Crystal; Space group; Theory; Remark; Result
Sr2InPbP; P2_1/m, No. 11; r2SCAN+rVV10; -; "EFG Vzz (P) 5.48 ×10²¹ V/m²; P-site field-gradient asymmetry parameter 0.42"
Ti3Pt4Cu; Pmma; r²SCAN; -; "Ti 3d PDOS at EF (states/eV/Ti atom) 0.71; Pt 5d PDOS at EF (states/eV/Pt atom) 0.15; Cu 3d PDOS at EF (states/eV/Cu atom) 0.090"
Ag2AuSbTe4; P2/m, No. 10; r2SCAN+rVV10; -; "unscreened Drude plasma frequency ħω_p 3.87 eV; minimum unscreened plasma energy over polarizations 2.58 eV; lowest plasmon energy 15.29 eV; solar absorptance of an opaque sample 38 %; fraction of daylight transmitted by a 10-nm-thick film 16 %; width of the energy range where the principal components of Re ε differ in sign 0.00 eV"
Hf2Sn; Pnma, No. 62; r²SCAN; -; atomic volume 21.5 Å3/atom
interface between Cu (001) and orthorhombic perovskite-type LaInO3 (001); -; r2SCAN+rVV10; this method failed a lab check: a work of adhesion's change between two substrates; "interfacial work of separation 1.53 J/m²; work of adhesion (capped at twice the metal surface energy) 1.53 J/m²; wetting angle 104 deg"
a-ZrO2 covered by crystalline NbRe, with 2 O/nm² at the interface; -; r²SCAN; a learned potential made the glass; "vacuum work function of the electrode cleaved from the insulator 4.676 eV; work of separation W_sep without relaxation 3.026 J/m²"
tetragonal CdSiAs2 (110) on a cubic Ge (110) substrate; -; r2SCAN+rVV10 with dielectric-dependent hybrid r2SCAN band edges; not checked against measurements; "band offset VBM(CdSiAs2) − VBM(Ge) -0.81 eV; band offset CBM(CdSiAs2) − CBM(Ge) 0.12 eV"
Cs4TlCl6; P4/mnc, No. 128; HSE06; -; calculated minimum vertical gap between the valence and conduction bands 0.90 eV
RbKHgSb; P6_3mc, No. 186; PET-OMAD-S (machine-learned potential); -; lowest Γ-point phonon frequency excluding acoustic modes (imaginary reported as negative) 20.94 cm^-1
Pd3AgAu4; C2/m, No. 12; r²SCAN; -; "distance between the nearest palladium and gold atoms 2.79 angstrom; nearest-neighbour Au–Au distance 2.84 angstrom; distance between the nearest palladium and silver atoms 2.84 angstrom"
LiBaOH; P4/nmm, No. 129; HSE06; -; calculated bandgap 3.37 eV
C2H10N2S4W; P212121; r2SCAN+rVV10; -; "average Bader volume of N 12.4 Å³; average Bader volume of H 4.1 Å³; average Bader volume of W 15.2 Å³; average Bader volume of C 7.9 Å³; average Bader volume of S 34.0 Å³"